Computed values

Cu1 Hf1 In1 Pt1 (F-43m, #216) | mBEEF | volume of the conventional unit cell (16 atoms) 265.2 Å³ | volume per atom 16.57 Å³
rock-salt LaP (Fm-3m) | DFT-PBEsol | volume of the conventional unit cell (8 atoms) 213.4 Å³
Nb2 O8 Zn1 Zr1 (P2, #3) | DFT (r2SCAN) | volume of the conventional unit cell (12 atoms) 139.8 Å³
Cd3 Se2 Te1 (I-4m2, #119) | Stillinger-Weber (force field) | volume of the conventional unit cell 356.2 Å³ | number of atoms in the cell 12
La1 Nb1 O6 Te1 (P-1, #2) | hybrid DFT (HSE06) | volume of the conventional unit cell 522.4 Å³ | number of atoms in the cell 36
As4 In2 Sn1 Zn1 (I-42m, #121) | vdW-DF3-opt1 | volume of the conventional unit cell 423.8 Å³ | number of formula units Z 2
t-ZrO$_2$ | DFT-PBE | volume of the conventional unit cell (Z = 2) 69.30 Å³ | volume per atom 11.55 Å³
Mg6MnAs2 (P-62m) | PET-OMat-S (machine-learned potential) | volume of the conventional unit cell 177.0 Å³ | number of atoms in the cell 9
Al1 N3 Si1 Sr1 (Cc, #9) | DFT-PBE | volume of the conventional unit cell (Z = 4) 299.8 Å³ | volume per atom 12.49 Å³
O6 Sc2 U1 Y1 (Pmc2$_1$, #26) | r²SCAN+U | volume of the conventional unit cell 253.4 Å³ | number of formula units Z 2
Cl2 Cs2 O3 Pt1 Te1 (P-1, #2) | r²SCAN+rVV10 | volume of the conventional unit cell 445.0 Å³ | number of formula units Z 2
Al5 As5 Ga2 P2 (R3m, #160) | DFT-PBEsol | volume of the conventional unit cell (hexagonal axes, Z = 3) 926.4 Å³
F6 S2 Sb1 (P2$_1$/c, #14) | r²SCAN+rVV10 | volume of the conventional unit cell 538.2 Å³ | number of atoms in the cell 36
Au3 C6 Cs1 K2 (C2/m, #12) | DFT (r2SCAN) | volume of the conventional unit cell (Z = 2) 620.8 Å³
3C-GaP | DFT-PBE | volume of the conventional unit cell (Z = 4) 166.9 Å³
Ag1 B1 Hg2 S4 (I-4, #82) | DFT (r2SCAN) | volume of the conventional unit cell 333.4 Å³ | number of atoms in the cell 16 | volume per atom 20.84 Å³
Be1 Mg1 O4 Zn2 (I-42m, #121) | DFT-PBEsol | volume of the conventional unit cell 165.5 Å³ | number of formula units Z 2 | volume per atom 10.34 Å³
Co2 Ge3 Nb3 W1 (Amm2, #38) | DFT-PBEsol | volume of the conventional unit cell (Z = 2) 261.3 Å³ | volume per atom 14.52 Å³
Hf3ZrTi4Si8 (Pm) | PET-OMat-S (machine-learned potential) | volume of the conventional unit cell (16 atoms) 258.9 Å³
Cs1 Na1 O6 Ta2 (Amm2, #38) | DFT-PBEsol | volume of the conventional unit cell 261.9 Å³ | number of atoms in the cell 20
Hf1 S4 Ti1 (P2/m, #10) | PBE+D3(BJ) | volume of the conventional unit cell 119.2 Å³ | number of formula units Z 1 | volume per atom 19.87 Å³
Ag2 Ba2 F2 Se1 Te1 (P4mm, #99) | PET-MAD-S 1.6+D3(BJ) (machine-learned potential) | volume of the conventional unit cell (8 atoms) 186.5 Å³
F6 N1 Na1 Rb2 (Fm-3m, #225) | hybrid DFT (HSE06) | volume of the conventional unit cell (40 atoms) 570.6 Å³
Au (Fm-3m, #225) | LAK | volume of the conventional unit cell 76.96 Å³ | number of atoms in the cell 4 | volume per atom 19.24 Å³